Calculated properties

Formula  Symmetry  System  Method  Constant-volume heat capacity at 298 K (r2SCAN, harmonic approximation) [J/(mol K)]
LaPdSb  F-43m, cubic  element: Pd  r2SCAN, harmonic, at constant volume  73.2